- δ-MoN (P63mc): PET-OMAD-S (machine-learned potential) unit cell volume 157.1 Å³, number of formula units Z 8
- LaMgAg₂ (R-3m): r²SCAN unit cell volume (hexagonal axes, Z = 3) 288.4 Å³
- NbVSe₅ (Cm): WC unit cell volume (14 atoms) 388.5 Å³
- RbMgP (P4/nmm): r2SCAN+rVV10 unit cell volume (6 atoms) 157.6 Å³